First-principles data

- Ti5Ge3O (P6_3/mcm): r2SCAN thermal pressure at 300 K (a) 4.3 MPa/K, thermal pressure at 300 K (b) 4.3 MPa/K, thermal pressure at 300 K (c) 5.5 MPa/K
- Ca6Ag5Ga (Cmmm): r2SCAN states at the Fermi level per eV per atom of its element (Ca 3d) 0.60, states at the Fermi level per eV per atom of its element (Ag 4d) 0.034, states at the Fermi level per eV per atom of its element (Ga 4s) 0.022, states at the Fermi level per eV per atom of its element (Ga 4p) 1.06
- Na3Mg(CO3)2Cl (Fd-3): HSE06 calculated band gap 6.0 eV
- SrMgCu2 (Pmmn): r2SCAN electrons per atom (filled shells, Cu 3d) 9.9, band centre from the Fermi level (filled shells, Cu 3d) -3.03 eV
- MgHfCo4 (F-43m): r2SCAN magnetisation 0.79 T, spin polarisation at Fermi level -62 %
- MgGa2SiN4 (I-42m), zinc substitutional on gallium (Zn(Ga)): r²SCAN, against HSE06's band edges defect's deepest level, from the nearer band edge 1.02 eV, defect's acceptor level, above the valence-band top 1.02 eV
- Sn2O3 (P2_1/c): optB86b-vdW exfoliation energy 24.6 meV/Å²
- Na2CuH3 (Cmce), cobalt substitutional on copper (Co(Cu)): r²SCAN with HSE06 band edges transition level above valence band (+2/+1) 0.18 eV, transition level below conduction band (+2/+1) 3.46 eV, transition level above valence band (+1/0) 1.34 eV, transition level below conduction band (+1/0) 2.31 eV, transition level above valence band (0/-1) 2.71 eV, transition level below conduction band (0/-1) 0.94 eV
- MoBr3 (P6_3/mcm), at T = 600 K: r²SCAN+U+rVV10 frequency below which heat is carried in 100 nm grains (50%) 49 cm-1, frequency below which heat is carried in 100 nm grains (90%) 218 cm-1
- Zr2Se (P-3m1): SevenNet-l3i5 (machine-learned potential) lowest optical phonon at the zone centre (negative if imaginary) 110.5 cm⁻¹
- Y2NBr3 (C2/m): r²SCAN+rVV10 layer thickness between outermost nuclei 5.78 Å, layer spacing in the crystal 8.10 Å, shortest contact between layers 3.65 Å
- MoRh6Pd (P4/mmm): r2SCAN field gradient Vzz (Mo) -1.02 ×10²¹ V/m², field gradient's asymmetry (Mo) 0.00, quadrupole coupling size (Mo) 0.544 MHz, highest NQR line (Mo) 0.163 MHz, field gradient Vzz (Pd) -0.89 ×10²¹ V/m², field gradient's asymmetry (Pd) 0.00
- In8Te12S3 (C2/c): r²SCAN+rVV10 energy above hull 0.0 meV/atom, cohesive energy 3.09 eV/atom, density 5.69 g/cm³, formation energy with spin-orbit coupling -0.454 eV/atom
- CsCa(NO2)3 (R3): r2SCAN strongest infrared line 1279 cm-1, strongest infrared line's intensity 1771 km/mol, total infrared intensity 3514 km/mol, highest polar longitudinal frequency 1384 cm-1
- LiNaNb2S6 (Pmm2): r2SCAN lowest optical phonon at the zone centre (negative if imaginary) -122.5 cm⁻¹
- Sr2Sn3O8 (C2/m), at T = 600 K: r2SCAN frequency below which heat is carried (50%) 59 cm-1, frequency below which heat is carried (90%) 145 cm-1
- Ge5SnS4Se2 (P-3m1): PET-OMAD-S (machine-learned potential) (remark: without LO-TO splitting) highest zone-center phonon 234 cm-1
- Cd3O2Cl2 (P2_1/c), conduction-band electrons: r²SCAN with spin–orbit coupling highest power factor over relaxation time (300 K) 2.0 ×10¹⁰ W/(m K² s), highest power factor over relaxation time (600 K) 5.6 ×10¹⁰ W/(m K² s), highest power factor over relaxation time (900 K) 10 ×10¹⁰ W/(m K² s)
- Y2RuIr (P4/mmm), (2 1 2) facet: r2SCAN surface energy 1.8 J/m2
- Ba4YCuW2O12 (P4/mmm): r2SCAN energy above hull 39 meV/atom, cohesive energy 6.17 eV/atom, density 7.25 g/cm³, formation energy with spin-orbit coupling -2.855 eV/atom
- Cs2ReH9 (P-62m): r2SCAN nearest neighbours (Re–H) 1.67 Å, nearest neighbours (Cs–H) 2.99 Å
- Fr4US5 (I4): r²SCAN+rVV10 shifted to the HSE06 gap refractive index at long wavelengths 2.11, electronic permittivity 4.44, refractive index at 589 nm 2.29, birefringence at long wavelengths 0.128, birefringence at 589 nm 0.186, onset of direct absorption at 1 per μm 2.45 eV
- Ba4Al3Ge5 (P-6m2): r2SCAN electrons per atom (filled shells, Ge 4p) 3.4, band centre from the Fermi level (filled shells, Ge 4p) -2.79 eV
- Ca2Mn2Si2C (I4/mmm): r²SCAN+rVV10 mean interband ε2 from 800 to 2500 nm 32
- PdF3 (R-3c): r2SCAN (remark: In frozen waves, with the same functional and other k-points, the mode nearest to the one at 531i cm⁻¹ lies at 493i, so that frequency is doubtful; In frozen waves, with the same functional and other k-points, the mode nearest to the one at 197i cm⁻¹ lies at 111i, so that frequency is doubtful) bulk modulus 36 GPa
- diamond-cubic Ge (Fd-3m), carbon–hydrogen complex (C(Ge)–H(i)): HSE06 binding energy (positive if they attract) (C_Ge(0) + H_i(0) → C_Ge–H_i(0)) 1.58 eV, binding energy (positive if they attract) (C_Ge(0) + H_i(-1) → C_Ge–H_i(-1)) 1.33 eV
- TlPuS2 (P63/mmc): r²SCAN+rVV10 hole mass (in the ab plane) 0.52 m_e
- SrPd2Al5 (Immm): r2SCAN formation energy -0.7 eV/atom
- Tl3PbI5 (P2_12_12_1): r²SCAN+rVV10 electron effective mass 0.78 m_e
- Hf5Sn3 (P63/mcm): RPBE lattice constant a 8.511 Å, lattice constant c 5.778 Å [lab value: a = 8.36, c = 5.71 Å (D8_8)]
- ordered Hf0.75Zr0.25O2 (P1), fluorine substitutional on oxygen (F(O)), Wyckoff site 1a, (x, y, z) = (0.34, 0.64, 0.6), atomic chemical potentials minimizing the defect formation energy: r²SCAN with HSE06 band edges formation energy with Fermi level in mid gap -1.39 eV
- Cu3FeSe4 (P-43m): HSE06 density of states within about 0.4 eV of the Fermi level 0.361 states/eV per atom, spin polarisation near the Fermi level 76.53 %, largest spin moment on one atom 3.530 μB